Task: estimate the r2SCAN+rVV10 result for tetragonal RbIn4I5 [I4/m, #87] ((001) biaxial strain, ε = +1.5%).
Answer: strain energy 2.545 meV atom⁻¹ and mean biaxial stress (tension positive) 0.612 GPa

Q: What does r²SCAN give for neutral V_S in rhombohedral ZnGa4As4S [R3m, #160] (S-rich chemical potentials)?
A: The E_f is 3.46 eV.

Q: What does GGA-PBEsol give for TiPtAl [P63/mmc]?
A: The volume is 15.0 Å³ per atom.

Task: estimate the GGA-PBEsol result for tetragonal MnIrCoAl [P4/nmm, #129] (under uniaxial strain of +2.4% in the [001] direction, other dimensions fixed) (remark: doubtful).
Answer: MAE per atom (> 0 for easy axis) 0.333 meV atom⁻¹ and K_MCA (> 0 for an easy axis) 4.175 MJ/m³

Q: What does LDA give for IrPdCo2Si2 [P4mm]?
A: The magnetization M is 0.00 μB per atom.

Q: What does HSE give for SrBiO(AsO4) [P-1]?
A: The electronic part of the relative permittivity (εel) is 3.48, the index of refraction (n) is 1.87, the birefringence magnitude is 0.127, the reflectance in the transparent region below the gap is 0.091 and the αe is 13.6 Å³ per formula unit.

Q: What does r2SCAN+rVV10 give for TiV2S7 [P21/m]?
A: The volume is 18.4 Å³ per atom.

Task: estimate the r²SCAN result for tetragonal SrCoIrP2 [I-4m2, #119].
Answer: L* value 70, redness (a*) 5, colour coordinate b* 6 and C* value in CIELAB color space 8

Task: estimate the MACE-MPA-0 (machine-learned potential) result for neutral Ir_Cr in tetragonal CrIrPt2 [P4/mmm, #123] (32-atom simulation cell, with respect to the elemental phases).
Answer: E_f 1.48 eV

Q: What does r²SCAN give for orthorhombic FeGaSn [Fddd, #70]?
A: The B0 is 71 GPa.

Task: estimate the r²SCAN result for monoclinic TlV3S6 [Cm, #8].
Answer: largest atom-resolved magnetic moment 1.42 μ_B and absolute DOS spin polarization at EF 0.00 %

Task: estimate the r2SCAN+rVV10 result for Y8SbAs3Te4 [R-3m].
Answer: centroid of the occupied Te 5p PDOS (EF = 0) -4.16 eV

Q: What does r2SCAN+rVV10 give for tetragonal copper tungsten selenide (Cu2WSe4) [I-42m, #121] (remark: without LO-TO splitting)?
A: The maximum zone-center phonon frequency (no LO-TO splitting) is 306 1/cm.

Q: What does LDA give for FePd6Cu [P4/mmm]?
A: The volume is 13.5 Å³ per atom.

Task: estimate the r2SCAN+rVV10 result for amorphous Si0.62Ca0.23B0.15O1.695 (remark: a learned potential made the glass).
Answer: average Z*(B) 2.17 e, average Z*(Ca) 2.34 e, average Z*(O) -1.66 e and average Z*(Si) 3.17 e

Q: What does GGA-PBEsol give for tetragonal FeMn2Pt [P4/mmm, #123] (remark: doubtful)?
A: The longitudinal wave velocity of the polycrystalline aggregate is 5.692 km/s, the polycrystalline transverse sound velocity is 3.469 km/s and the Debye temperature from elastic constants is 501.0 K.

Task: estimate the optB88-vdW result for trigonal VZr3Se5Te3 [P3m1, #156] (constrained to the VPt3Se5Te3 lattice).
Answer: magnetization M 0.11 μB per atom

Task: estimate the r²SCAN result for rhombohedral Sc3CrS6 [R-3, #148].
Answer: rate of change of the band gap with pressure -8.4 meV/GPa, computed band-gap deformation potential dE_g/d ln V 0.59 eV, computed rate of change of the minimum vertical gap with the natural logarithm of volume 0.07 eV, volume scaling exponent of the magnetic moment 0.29 and B 70.2 GPa

Task: estimate the r2SCAN+rVV10 result for C16H15FN2O4 [P-1].
Answer: effective hole mass mh parallel to [101] 15 mₑ

Task: estimate the r2SCAN+rVV10 result for trigonal KInThBr6 [P-31c, #163].
Answer: bromine electric field gradient (Vzz) -7.38 ×10²¹ V/m², EFG asymmetry parameter η at the Br site 0.56, size of the Br NMR quadrupolar coupling CQ 55.1 MHz and highest Br NQR frequency 29.0 MHz

Task: estimate the r2SCAN + SOC result for holes in BiGa3(BO3)4 [R32].
Answer: Seebeck coefficient α for a doping density of 1e+18/cm³ at 300 K 645 μV/K, Seebeck coefficient α for a doping density of 1e+19/cm³ at 300 K 447 μV/K, Seebeck coefficient α for a doping density of 1e+20/cm³ at 300 K 252 μV/K and Seebeck coefficient α for a doping density of 1e+21/cm³ at 300 K 81 μV/K

Q: What does r²SCAN give for orthorhombic Pb3ZrTi2O9 [Pmm2, #25]?
A: The maximum longitudinal piezoelectric stress coefficient is 6.15 C/m2, the piezoelectric coefficient d33 maximized over crystal orientation is 95.1 pC/N, the highest shear-mode piezoelectric charge coefficient is 207 pC/N, the hydrostatic piezoelectric strain coefficient (magnitude) is 46.5 pC/N, the piezoelectric voltage constant g33 maximized over crystal orientation is 216 mV m/N and the maximum k_t² is 44.3 %.

Task: estimate the r2SCAN+rVV10 shifted to the HSE06 gap result for BiO(IO3) [Pca21].
Answer: long-wavelength refractive index 2.28, electronic part of the relative permittivity (εel) 5.20, refractive index at a wavelength of 589 nm 2.36, birefringence in the long-wavelength limit 0.084, birefringence at a wavelength of 589 nm 0.095 and Abbe number 21

Q: What does r²SCAN give for the 121Sb Mössbauer spectrum of rhombohedral Mg2Pd4AuSb [R-3m, #166]?
A: The δ(Sb) relative to InSb is 2.32 mm/s, the nuclear quadrupole coupling constant of antimony is 1.45 mm/s, the antimony electric field gradient (Vzz) is -3.32 ×10²¹ V/m² and the EFG asymmetry parameter η at the Sb site is 0.00.

Task: estimate the r²SCAN result for monoclinic ordered Fe5Sn0.5Si0.5 [C2/m, #12] (remark: doubtful: it includes the strain energy of another functional's geometry).
Answer: ΔH_mix relative to Fe5Sn (Cmmm) and Fe5Si (Cmmm) 22.67 meV atom⁻¹

Q: What does r2SCAN+rVV10 give for monoclinic SbAsTe3 [C2/m, #12] (at T = 300 K)?
A: The upper cut-off frequency enclosing 50% of the integrated spectral thermal conductivity κ(ω) for 100 nm grains is 34 1/cm and the upper cut-off frequency enclosing 90% of the integrated spectral thermal conductivity κ(ω) for 100 nm grains is 99 1/cm.

Q: What does r²SCAN give for rhombohedral CaLa2Rh9 [R-3m, #166]?
A: The unscreened Drude plasma energy is 3.56 eV, the unscreened plasma energy (minimum over polarisation directions) is 2.76 eV, the energy of the lowest-lying plasmon is 10.24 eV, the LSPR quality factor −ε′/ε″ (λ = 633 nm) is 0.30, the solar absorptance of an opaque sample is 35 % and the luminous transmittance T_lum for a 10 nm thin film is 18 %.

Task: estimate the WC result for cubic Mn3Ge [Pm-3m, #221].
Answer: magnetization M 1.25 μB per atom
Experiment gives Mn3Ge (D0_22, I4/mmm) a saturation moment per atom of 0.23 μB (298 K, composition Mn3.4Ge).

Task: estimate the r2SCAN+rVV10 result for monoclinic Ag2MnTe3 [C2/c, #15].
Answer: magnetic moment at the Mn site 3.95 μ_B

Task: estimate the r2SCAN with HSE06 band edges result for the Sc5Si3/germanium (001) interface.
Answer: n-type Schottky barrier height 0.38 eV and p-type Schottky barrier height 0.28 eV

Q: What does HSE give for monoclinic C11H13NO2 [C2, #5]?
A: The computed VBM–CBM gap is 4.11 eV.

Task: estimate the HSE result for Sr2La3Co4FeO15 [R3m].
Answer: computed bandgap Eg for a single spin orientation 2.81 eV